Computed values

r²SCAN predicts that Sr2CuZnO2Se2 in P3m1 has an average second-order on-site IFC of Sr atoms of 109 N/m, an average second-order on-site IFC of Cu atoms of 98 N/m, an average second-order on-site IFC of Zn atoms of 126 N/m, an average second-order on-site IFC of O atoms of 140 N/m and an average second-order on-site IFC of Se atoms of 97 N/m.

r²SCAN gives Ni3S2 in R32 an average second-order on-site IFC of Ni atoms of 157 N/m and an average second-order on-site IFC of S atoms of 178 N/m.

r²SCAN gives η2-CuAl in C2/m an average second-order on-site IFC of Cu atoms of 119 N/m and an average second-order on-site IFC of Al atoms of 116 N/m.

r2SCAN+rVV10 predicts that Ag2InAlSe4 in I-4 has an average second-order on-site IFC of Ag atoms of 49 N/m, an average second-order on-site IFC of In atoms of 141 N/m, an average second-order on-site IFC of Al atoms of 168 N/m and an average second-order on-site IFC of Se atoms of 130 N/m.

r²SCAN gives monoclinic HfMo2O8 in C2/c an average second-order on-site IFC of Hf atoms of 317 N/m, an average second-order on-site IFC of Mo atoms of 831 N/m and an average second-order on-site IFC of O atoms of 270 N/m.

r²SCAN predicts that Hf3GaC in Cmcm has an average second-order on-site IFC of Hf atoms of 201 N/m, an average second-order on-site IFC of Ga atoms of 121 N/m and an average second-order on-site IFC of C atoms of 219 N/m.

r2SCAN+U predicts that Co(VO)2(PO4)2 in P21/c has an average second-order on-site IFC of Co atoms of 184 N/m, an average second-order on-site IFC of V atoms of 488 N/m, an average second-order on-site IFC of P atoms of 977 N/m and an average second-order on-site IFC of O atoms of 335 N/m.

r2SCAN+rVV10 predicts that ZrMo2O8 in C2/m has an average second-order on-site IFC of Zr atoms of 306 N/m, an average second-order on-site IFC of Mo atoms of 917 N/m and an average second-order on-site IFC of O atoms of 257 N/m.

r²SCAN predicts that ZnCoON in P4/nmm has an average second-order on-site IFC of Zn atoms of 145 N/m, an average second-order on-site IFC of Co atoms of 279 N/m, an average second-order on-site IFC of O atoms of 169 N/m and an average second-order on-site IFC of N atoms of 219 N/m.

r²SCAN gives Zn2TeS in P-4m2 an average second-order on-site IFC of Zn atoms of 92 N/m, an average second-order on-site IFC of Te atoms of 144 N/m and an average second-order on-site IFC of S atoms of 122 N/m.

r²SCAN gives ScZr3F15 in R-3c an average second-order on-site IFC of Sc atoms of 292 N/m, an average second-order on-site IFC of Zr atoms of 419 N/m and an average second-order on-site IFC of F atoms of 130 N/m.

r²SCAN predicts that Ba3Sc2MoO9 in P-3m1 has an average second-order on-site IFC of Ba atoms of 102 N/m, an average second-order on-site IFC of Sc atoms of 259 N/m, an average second-order on-site IFC of Mo atoms of 527 N/m and an average second-order on-site IFC of O atoms of 167 N/m.

r2SCAN+rVV10 predicts that RbLaSe4 in P4/nbm has an average second-order on-site IFC of Rb atoms of 30 N/m, an average second-order on-site IFC of La atoms of 123 N/m and an average second-order on-site IFC of Se atoms of 98 N/m.

r2SCAN+U+rVV10 gives VF3·3H2O in R3m an average second-order on-site IFC of V atoms of 414 N/m, an average second-order on-site IFC of O atoms of 581 N/m, an average second-order on-site IFC of H atoms of 246 N/m and an average second-order on-site IFC of F atoms of 110 N/m.

r2SCAN+rVV10 predicts that GaCrSe3 in Cmc21 has an average second-order on-site IFC of Ga atoms of 165 N/m, an average second-order on-site IFC of Cr atoms of 160 N/m and an average second-order on-site IFC of Se atoms of 135 N/m.

r²SCAN predicts that ZnS in P3m1 has an average second-order on-site IFC of Zn atoms of 112 N/m and an average second-order on-site IFC of S atoms of 158 N/m.

r²SCAN predicts that Ba3AlF9 in Pnma has an average second-order on-site IFC of Ba atoms of 110 N/m, an average second-order on-site IFC of Al atoms of 404 N/m and an average second-order on-site IFC of F atoms of 101 N/m.

r²SCAN gives Rb3AuSi4 in Pmmn an average second-order on-site IFC of Rb atoms of 24 N/m, an average second-order on-site IFC of Au atoms of 98 N/m and an average second-order on-site IFC of Si atoms of 132 N/m.

r²SCAN gives Mg3RuO6 in R-3 an average second-order on-site IFC of Mg atoms of 137 N/m, an average second-order on-site IFC of Ru atoms of 613 N/m and an average second-order on-site IFC of O atoms of 199 N/m.

r2SCAN+rVV10 gives Cs3BiO3 in P213 an average second-order on-site IFC of Cs atoms of 42 N/m, an average second-order on-site IFC of Bi atoms of 338 N/m and an average second-order on-site IFC of O atoms of 118 N/m.

r2SCAN+rVV10 predicts that C12H14N4S2 in P-1 has an average second-order on-site IFC of C atoms of 771 N/m, an average second-order on-site IFC of H atoms of 225 N/m, an average second-order on-site IFC of N atoms of 580 N/m and an average second-order on-site IFC of S atoms of 297 N/m.

r²SCAN gives Ba2Zn2AsPO in Cm an average second-order on-site IFC of Ba atoms of 70 N/m, an average second-order on-site IFC of Zn atoms of 94 N/m, an average second-order on-site IFC of As atoms of 110 N/m, an average second-order on-site IFC of P atoms of 107 N/m and an average second-order on-site IFC of O atoms of 81 N/m.

r²SCAN predicts that K2NaCuF6 in Fm-3m has an average second-order on-site IFC of K atoms of 33 N/m, an average second-order on-site IFC of Na atoms of 85 N/m, an average second-order on-site IFC of Cu atoms of 428 N/m and an average second-order on-site IFC of F atoms of 106 N/m.

r²SCAN predicts that Rb2CdP2O7 in P21/c has an average second-order on-site IFC of Rb atoms of 36 N/m, an average second-order on-site IFC of Cd atoms of 155 N/m, an average second-order on-site IFC of P atoms of 1006 N/m and an average second-order on-site IFC of O atoms of 339 N/m.